{"formula": "wurtzite AsIn", "sg": "P63mc", "case": "arsenic vacancy (V_As), defect formation energy minimized over growth conditions", "xc": "r2SCAN+rVV10 with HSE06 band edges", "formation energy with Fermi level at valence band top (charge +3) [eV]": 1.97, "formation energy with Fermi level at valence band top (charge +2) [eV]": 2.13, "formation energy with Fermi level at valence band top (charge +1) [eV]": 1.57, "formation energy with Fermi level at valence band top (charge 0) [eV]": 2.04, "formation energy with Fermi level at valence band top (charge -1) [eV]": 2.64}
{"formula": "Al2Ca3P4", "sg": "C2/c", "case": "native phosphorus interstitial (P_i), defect formation energy minimized over growth conditions", "xc": "r2SCAN with HSE06 band edges", "formation energy with Fermi level at valence band top (charge -1) [eV]": 2.36}
{"formula": "Cu2S2Se2SiZn", "sg": "C2", "case": "sulfur vacancy (V_S), defect formation energy minimized over growth conditions", "xc": "r2SCAN with HSE06 band edges", "remark": "further charges may be stable", "formation energy with Fermi level at valence band top (charge 0) [eV]": 1.92, "formation energy with Fermi level at valence band top (charge -1) [eV]": 3.29, "formation energy with Fermi level at valence band top (charge -2) [eV]": 5.12}
{"formula": "CuIn3P2Te2", "sg": "P-4m2", "case": "tellurium vacancy (V_Te), defect formation energy minimized over growth conditions", "xc": "r2SCAN+rVV10 with HSE06 band edges", "formation energy with Fermi level at valence band top (charge +2) [eV]": 2.29, "formation energy with Fermi level at valence band top (charge 0) [eV]": 1.45, "formation energy with Fermi level at valence band top (charge -1) [eV]": 2.81, "formation energy with Fermi level at valence band top (charge -2) [eV]": 3.72}
{"formula": "double perovskite La2MgO6Pt", "case": "magnesium vacancy (V_Mg), defect formation energy minimized over growth conditions", "xc": "r2SCAN with HSE06 band edges", "remark": "further charges may be stable", "formation energy with Fermi level at valence band top (charge -1) [eV]": 3.02, "formation energy with Fermi level at valence band top (charge -2) [eV]": 3.71}
{"formula": "O4WZn2", "sg": "C2/c", "case": "zinc vacancy (V_Zn), defect formation energy minimized over growth conditions", "xc": "r2SCAN with HSE06 band edges", "formation energy with Fermi level at valence band top (charge 0) [eV]": 1.00, "formation energy with Fermi level at valence band top (charge -1) [eV]": 1.95, "formation energy with Fermi level at valence band top (charge -2) [eV]": 3.00}
{"formula": "Ag2AsCuO4", "sg": "P1", "case": "copper vacancy (V_Cu), defect formation energy minimized over growth conditions", "xc": "r2SCAN with HSE06 band edges", "remark": "further charges may be stable", "formation energy with Fermi level at valence band top (charge -1) [eV]": 1.06}
{"formula": "Na4CdU3N8", "sg": "R-3m", "case": "Cd vacancy, in equilibrium with the phases into which the crystal would decompose", "xc": "r2SCAN with HSE06 band edges", "remark": "further charges may be stable", "formation energy with Fermi level at valence band top (charge +3) [eV]": 1.47, "formation energy with Fermi level at valence band top (charge +2) [eV]": 2.01, "formation energy with Fermi level at valence band top (charge +1) [eV]": 2.59, "formation energy with Fermi level at valence band top (charge 0) [eV]": 3.45, "formation energy with Fermi level at valence band top (charge -2) [eV]": 4.29}